* Mo4S3Te5 (space group P3m1): DFT (LDA) unit cell volume (12 atoms) 252.8 Å³, volume per atom 21.07 Å³
* RuRh3 (space group Pm-3m): DFT (PBEsol) unit cell volume (Z = 1) 53.79 Å³